orthorhombic PbW₂Re₂O₁₂ (1 3 1) (#69) by r2SCAN meta-GGA => specific surface energy 0.95 J/m2
orthorhombic Ba₃AlAs₃ (0 0 1) (#64), terminated by Ba over 2 Ba by r2SCAN+rVV10 => specific surface energy 0.46 J/m2
hexagonal Hf₂Ge (101̄0) (#189) by r2SCAN meta-GGA => specific surface energy 2.14 J/m2
Sr9Ca17BeO27 (R3m), (01-12) surface by r2SCAN meta-GGA => specific surface energy 0.65 J/m2
rhombohedral sodium cyanate (NaOCN) (#160), (011̄2) slab by r2SCAN+rVV10 => specific surface energy 0.28 J/m2
orthorhombic BeGaBO₄ (0 1 1) (#24) by r2SCAN meta-GGA (remark: may be polar) => specific surface energy 2.34 J/m2
rhombohedral Ta₃CoB₅ (112̄3) (#155), treated as non-magnetic by r2SCAN meta-GGA => specific surface energy 2.76 J/m2
hexagonal ScInAl (112̄0) (#187), 13.9 Å thick film by DFT (PBEsol) => specific surface energy 1.01 J/m2
orthorhombic Pb₃Ce₄Zr₃O₂₀ (0 3 1) (#25) by r2SCAN meta-GGA (remark: may be polar) => specific surface energy 0.93 J/m2
MgHg10TcSe4S8 (P1), (011) surface by r2SCAN+rVV10 => specific surface energy 0.34 J/m2
tetragonal ordered In₀.₅Al₀.₅Sb (1 0 0) (#115), 6.7 Å thick film by r2SCAN meta-GGA => specific surface energy 0.56 J/m2
cubic chromium metal (Cr) (#223), (0 0 1) slab, 8.4 Å thick film by ADP (force field) => specific surface energy 2.11 J/m2 [lab value: Cr (phase not stated): mean surface energy 2.3 J/m² (at melting point)]
tetragonal Hf₃Ge₂ (1 0 1) (#127), 9.7 Å thick film by r2SCAN meta-GGA => specific surface energy 2.27 J/m2
K7LiPb8O12 (P1), (001) surface by r2SCAN meta-GGA => specific surface energy 0.36 J/m2
ZnMn2Te4 (Fd-3m), (210) surface by r2SCAN meta-GGA => specific surface energy 0.39 J/m2
orthorhombic Rh₂SnAs (1 0 1) (#31) by r2SCAN+rVV10 => specific surface energy 1.57 J/m2